DFT results

ordered Hg₀.₅Cd₀.₅Te (space group R3m, no. 160), magnesium in an interstitial position / r²SCAN / insertion voltage for a single Mg atom -0.29 V / relaxation volume Ω_rel of an interstitial magnesium atom 40.4 Å3 / total magnetic moment of the cell with one extra Mg atom relative to the pristine cell 0.00 μB